DFT results

sX-LDA gives CaNaAuGeS4 [C2, monoclinic] (-4.5% biaxial strain in the (010) plane) a calculated energy gap of 2.2 eV.
r2SCAN meta-GGA predicts that Ca2Cu3Ga2 [C2/m, monoclinic] has an elastic stiffness constant C11 of 97.8 GPa, an elastic stiffness constant C12 of 37.4 GPa, an elastic stiffness constant C13 of 22.0 GPa, an elastic stiffness constant C22 of 107 GPa, an elastic stiffness constant C23 of 53.0 GPa and an elastic stiffness constant C33 of 130 GPa.
HSE06 hybrid DFT gives a neutral Ag vacancy in Ba8AuAg3 [R-3m] (24-atom cell, from the pure elements) (remark: doubtful: it includes the strain energy of another functional's geometry) a ΔEf of 0.3 eV.
r2SCAN meta-GGA gives the (211) surface of ScPtZn2 [Fm-3m, cubic] a surface energy γ of 1.5 J/m^2.
DFT (PBEsol) gives Cd4SnTe5 [R3m, rhombohedral] (remark: without LO-TO splitting) a highest phonon wavenumber at q = 0 (without LO–TO splitting) of 155 cm^-1.
r2SCAN meta-GGA gives Mg15Co [P-6m2] a Co 3d electron count per atom (filled states) of 7.8 and a mean energy of the filled cobalt 3d states measured from the Fermi level of -2.31 eV.
r2SCAN meta-GGA gives ScHfAs2 [I41/amd] a Sc 3d electron count per atom (filled states) of 1.9, a mean energy of the filled scandium 3d states measured from the Fermi level of -3.20 eV, a Hf 5d electron count per atom (filled states) of 3.0, an As 4s electron count per atom (filled states) of 1.5, a mean energy of the filled arsenic 4s states measured from the Fermi level of -11.86 eV and an As 4p electron count per atom (filled states) of 3.9.
PBEsol+DMFT gives VHfTaTe6 [R3, rhombohedral] a maximum long-time d-shell magnetic moment in the paramagnetic phase of 2.073 μ_B and a max. d-shell μ_inst of 2.594 μ_B.
r²SCAN+rVV10 predicts that C12H12FeN10O2 [P21/c, monoclinic] has a distance to the convex hull of 229 meV/atom, a cohesive energy of 4.94 eV atom⁻¹ and a calculated density of 1.90 g/cm^3.
DFT (PBEsol) gives IrCoCu2Al4 [Cmm2] a Debye characteristic temperature from elastic data of 492.9 K.
r2SCAN meta-GGA gives LaFe6Al6 [Immm, orthorhombic] a compression modulus of 112 GPa.
r²SCAN+U predicts that CeU4O10 [R-3m, rhombohedral] has a NN U–O separation of 2.23 Å and a NN Ce–O separation of 2.42 Å.
r²SCAN+rVV10 predicts that LaAgSeS [R-3m, rhombohedral] has a centre of gravity of the occupied Se 4p states with respect to the top of the valence band of -2.28 eV, a S 3p electron count per atom (filled states) of 4.7 and a centre of gravity of the occupied S 3p states with respect to the top of the valence band of -1.96 eV.
HSE06 + spin-orbit coupling gives SnSiP3 [Pnma, orthorhombic] an undoped thermopower at 300 K with ∇T along c of -4 uV/K, an undoped thermopower at 600 K with ∇T along c of -9 uV/K and an undoped thermopower at 900 K with ∇T along c of -14 uV/K.
r2SCAN meta-GGA gives Sr2Cu2O5 [Pbam] a magnitude of CQ(Cu) of 47.6 MHz and a Cu NQR frequency ν_NQR (highest line) of 23.9 MHz.
r2SCAN meta-GGA predicts that Ba6PdPtIn [P312, trigonal] has a Ba 5p electron count per atom (filled states) of 6.0, a mean energy of the filled barium 5p states measured from the Fermi level of -14.48 eV, a Pd 4d electron count per atom (filled states) of 9.7, a mean energy of the filled palladium 4d states measured from the Fermi level of -2.98 eV, a Pt 5d electron count per atom (filled states) of 9.5 and a mean energy of the filled platinum 5d states measured from the Fermi level of -3.16 eV.
r2SCAN meta-GGA gives HfGa2Al8 [Immm, orthorhombic] (remark: metallic, and in good metals electrons carry most of the heat) a bulk/shear modulus ratio of 2.27, a speed of sound (longitudinal) of 5.51 km/s, a S-wave velocity VS of 2.90 km/s, a vm of 3.24 km/s, a Debye temperature of 372 K and a minimum lattice thermal conductivity κ_min of 0.94 W m-1 K-1.
PET-OMAD-S (machine-learned potential) predicts that triclinic cupric tungstate (+1% uniaxial strain along [001]) has an energy relative to the unstrained structure of 0.270 meV/atom and a σ_uniaxial (tensile > 0) of 0.746 GPa.
optB86b-vdW gives MgCdZn4Se2Te4 [C222, orthorhombic] (remark: doubtful: it includes the strain energy of another functional's geometry) a ΔHf of -0.5 eV atom⁻¹.
r2SCAN meta-GGA gives GaNbO4 (gallium orthoniobate) [I-4, tetragonal] a compression modulus of 29 GPa.
r2SCAN meta-GGA predicts that ScGa2Al6 [C2/m] has a real part of the relative permittivity at 633 nm of -25 and an absorptive part ε2 of the complex permittivity for 633 nm light of 39.
r²SCAN shifted to the HSE06 gap gives Ba3Si2 [P43212, tetragonal] a calculated absorption edge offset above Eg of 0.05 eV, a photon energy hν at the 10 per micron onset of direct absorption of 0.88 eV, an α at 589 nm (direct transitions only) of 30 per μm and a theoretical maximum power conversion efficiency of a 0.5 μm thick solar cell from direct absorption of 22.8 %.
r2SCAN meta-GGA predicts that Zr2Pd4ZnAl [P-3m1, trigonal] has a mean net atomic charge of Zr from Bader analysis of 1.77 e, a mean net atomic charge of Pd from Bader analysis of -1.35 e, a mean net atomic charge of Zn from Bader analysis of 0.24 e and a mean net atomic charge of Al from Bader analysis of 1.61 e.
WC gives TaNbMoMn [P4mm] an electronic DOS in a window of about ±0.2 eV centered on the Fermi energy of 0.715 states/eV per atom and an average vF of 4.502 10⁵ m/s.
r2SCAN meta-GGA predicts that NaLaCo4P4 [P4/mmm, tetragonal] has an ε2^inter(0.5 eV) of 48, an ε2^inter(0.75 eV) of 37, an ε2^inter(1 eV) of 26, an ε2^inter(1.25 eV) of 18, an ε2^inter(1.5 eV) of 15 and an ε2^inter(2 eV) of 14.
r2SCAN meta-GGA predicts that La2MgZn4Ge3 [P-4m2, tetragonal] has a real part of the relative permittivity at 633 nm of 7.2 and an absorptive part ε2 of the complex permittivity for 633 nm light of 22.
r²SCAN+U gives HfV2F8 [C2/m, monoclinic] a NN Hf–F separation of 1.99 Å and a NN V–F separation of 2.07 Å.
r2SCAN meta-GGA predicts that the (110) surface of YZr3N4 [Cmmm, orthorhombic] (terminated by a half-occupied layer of YZr, with 2 N beneath) has a vacuum work function of 3.7 eV.
r²SCAN+rVV10 gives La2NiSe [Cmcm, orthorhombic] an absorption cross section per unit volume of a small sphere in water from 400 to 700 nm of 28 μm²/μm³ and an absorption cross section per unit volume of a small sphere in water from 700 to 1350 nm of 8.2 μm²/μm³.
r²SCAN + spin-orbit coupling gives AcMgTcO6 [P312, trigonal] a valence-band spin splitting of 170 meV and a conduction-band spin splitting Δc of 0.00 meV.
r2SCAN meta-GGA gives Ti impurity at the Ni site of the NiSi2(001)/Si(001) heterointerface (0.84×10¹⁴ per cm²) (remark: another sort of site lies lower; an idealized interface; this method failed its lab check) a segregation energy from bulk NiSi2 of -0.03 eV and a Schottky barrier height change for electrons relative to the clean interface of 0.00 eV.
r2SCAN meta-GGA predicts that cubic tricobalt tetraselenide has a modulus of rigidity of 49.5 GPa, a Young's modulus of elasticity of 125 GPa, a transverse contraction ratio of 0.27, a calculated density of 6.58 g/cm^3, a bulk modulus of 89.6 GPa and an A^U of 0.07. Experimentally, it has a density of 6.17 g/cm³ (bornhardtite).